Computed values

Task: estimate the HSE06 hybrid DFT result for S vacancy in HgZnS2 (space group Cm) (site 2a at 0.44 0 0.78).
Answer: E(2+/0) - E_VBM 0.94 eV and E_CBM - E(2+/0) 0.58 eV

Task: estimate the HSE06 + spin-orbit coupling result for In0.1875Al0.1875Ga0.625N/GaN on GaN(10−10).
Answer: conduction-band edge of GaN above that of In0.1875Al0.1875Ga0.625N 0.262 eV, calculated Eg(In0.1875Al0.1875Ga0.625N) 2.969 eV and calculated Eg(GaN) 3.222 eV

Task: estimate the SevenNet-l3i5 (machine-learned potential) result for Au2CuIn2Pd (space group #115).
Answer: cell volume per atom 20.8 Å^3/atom

Task: estimate the r2SCAN meta-GGA result for the 121Sb Mössbauer spectrum of GeSbZr2 (space group #166).
Answer: Sb isomer shift δ (vs. InSb) 1.49 mm/s, e²qQ for Sb 1.01 mm/s, principal EFG component Vzz at the Sb site -2.31 ×10²¹ V/m² and Sb quadrupolar asymmetry parameter ηQ 0.00